{"formula": "monoclinic La1 Ni1 O6 Te1", "sg": "C2", "case": "T/K = 600", "xc": "r²SCAN+U", "median phonon mean free path for heat conduction [nm]": 11, "median velocity of the phonons responsible for heat conduction [km/s]": 3.0, "median τ of heat-carrying phonons [ps]": 3.8}
{"formula": "cubic Mg1 O2", "sg": "Pa-3", "case": "T/K = 300", "xc": "DFT (r2SCAN)", "median phonon mean free path for heat conduction [nm]": 35, "median velocity of the phonons responsible for heat conduction [km/s]": 4.6, "median τ of heat-carrying phonons [ps]": 8.5}
{"formula": "monoclinic Nb2 P1 Rb1 S10", "sg": "Pc", "case": "T/K = 300", "xc": "DFT (r2SCAN)", "median phonon mean free path for heat conduction [nm]": 2.9, "median velocity of the phonons responsible for heat conduction [km/s]": 1.5, "median τ of heat-carrying phonons [ps]": 2.0}
{"formula": "trigonal Ba6 O18 Pt1 Ti5", "sg": "P3m1", "case": "T/K = 600", "xc": "DFT (r2SCAN)", "median phonon mean free path for heat conduction [nm]": 8.0, "median velocity of the phonons responsible for heat conduction [km/s]": 2.9, "median τ of heat-carrying phonons [ps]": 2.6}
{"formula": "tetragonal Co1 Cr4 Mg1 O8", "sg": "I-4m2", "case": "T/K = 600", "xc": "r²SCAN+U", "median phonon mean free path for heat conduction [nm]": 90, "median velocity of the phonons responsible for heat conduction [km/s]": 4.2, "median τ of heat-carrying phonons [ps]": 18}
{"formula": "CuCr4GeS8", "sg": "F-43m", "case": "at 600 K", "xc": "DFT (r2SCAN)", "median phonon mean free path for heat conduction [nm]": 23, "median velocity of the phonons responsible for heat conduction [km/s]": 3.0, "median τ of heat-carrying phonons [ps]": 7.7}
{"formula": "monoclinic Mg2 Mn1 Nb2 O8", "sg": "C2/c", "case": "T/K = 600", "xc": "r²SCAN+U", "median phonon mean free path for heat conduction [nm]": 10, "median velocity of the phonons responsible for heat conduction [km/s]": 3.1, "median τ of heat-carrying phonons [ps]": 2.9}
{"formula": "hexagonal K6 Mg1 O4", "sg": "P63mc", "case": "T/K = 300", "xc": "DFT (r2SCAN)", "median phonon mean free path for heat conduction [nm]": 23, "median velocity of the phonons responsible for heat conduction [km/s]": 2.6, "median τ of heat-carrying phonons [ps]": 7.9}
{"formula": "InAl3P4", "sg": "P-43m", "case": "at 300 K", "xc": "DFT (r2SCAN)", "median phonon mean free path for heat conduction [nm]": 190, "median velocity of the phonons responsible for heat conduction [km/s]": 3.2, "median τ of heat-carrying phonons [ps]": 63}
{"formula": "monoclinic Al1 Na1 P3 Sr2", "sg": "C2/m", "case": "T/K = 600", "xc": "DFT (r2SCAN)", "median phonon mean free path for heat conduction [nm]": 12, "median velocity of the phonons responsible for heat conduction [km/s]": 2.8, "median τ of heat-carrying phonons [ps]": 3.9}
{"formula": "β-TcCl3", "case": "T/K = 600", "xc": "r²SCAN+rVV10", "median phonon mean free path for heat conduction [nm]": 23, "median velocity of the phonons responsible for heat conduction [km/s]": 2.7, "median τ of heat-carrying phonons [ps]": 7.2}
{"formula": "orthorhombic La2 S5 Zr1", "sg": "Pnma", "case": "T/K = 300", "xc": "DFT (r2SCAN)", "median phonon mean free path for heat conduction [nm]": 32, "median velocity of the phonons responsible for heat conduction [km/s]": 2.5, "median τ of heat-carrying phonons [ps]": 10}
{"formula": "monoclinic Rb1 S8 V5", "sg": "Cm", "case": "T/K = 600", "xc": "DFT (r2SCAN)", "median phonon mean free path for heat conduction [nm]": 18, "median velocity of the phonons responsible for heat conduction [km/s]": 2.9, "median τ of heat-carrying phonons [ps]": 5.6}
{"formula": "La2HfO5", "sg": "Cmcm", "case": "at 300 K", "xc": "DFT (r2SCAN)", "median phonon mean free path for heat conduction [nm]": 31, "median velocity of the phonons responsible for heat conduction [km/s]": 2.5, "median τ of heat-carrying phonons [ps]": 8.8}
{"formula": "trigonal Ba6 Cl2 O12 Pt1 Ru2", "sg": "P-3m1", "case": "T/K = 300", "xc": "DFT (r2SCAN)", "median phonon mean free path for heat conduction [nm]": 8.0, "median velocity of the phonons responsible for heat conduction [km/s]": 2.0, "median τ of heat-carrying phonons [ps]": 4.0}
{"formula": "trigonal F1 Rh1 Se1", "sg": "P3m1", "case": "T/K = 600", "xc": "r²SCAN+rVV10", "median phonon mean free path for heat conduction [nm]": 18, "median velocity of the phonons responsible for heat conduction [km/s]": 2.8, "median τ of heat-carrying phonons [ps]": 5.5}
{"formula": "orthorhombic Al2 Ba1 Se4", "sg": "Cccm", "case": "T/K = 600", "xc": "r²SCAN+rVV10", "median phonon mean free path for heat conduction [nm]": 9.2, "median velocity of the phonons responsible for heat conduction [km/s]": 1.8, "median τ of heat-carrying phonons [ps]": 5.2}
{"formula": "trigonal Al1 Bi1 O6 Te1", "sg": "P312", "case": "T/K = 600", "xc": "DFT (r2SCAN)", "median phonon mean free path for heat conduction [nm]": 8.8, "median velocity of the phonons responsible for heat conduction [km/s]": 2.5, "median τ of heat-carrying phonons [ps]": 4.1}
{"formula": "monoclinic Bi1 Ca2 F1", "sg": "P21/c", "case": "T/K = 300", "xc": "r²SCAN+rVV10", "median phonon mean free path for heat conduction [nm]": 36, "median velocity of the phonons responsible for heat conduction [km/s]": 2.0, "median τ of heat-carrying phonons [ps]": 14}
{"formula": "tetragonal GeO2", "case": "T/K = 600", "xc": "DFT (r2SCAN)", "median phonon mean free path for heat conduction [nm]": 20, "median velocity of the phonons responsible for heat conduction [km/s]": 4.7, "median τ of heat-carrying phonons [ps]": 4.0}